{"formula": "BiZr4Te3", "sg": "P-6m2", "xc": "r2SCAN", "net magnetic moment [μB per formula unit]": 0.00}